Computed values

1. CaRh₃SnSi [P6̄m2, No. 187]: r2SCAN meta-GGA spectral position of the reflectivity minimum 690 nm, R at the reflectance dip 63 %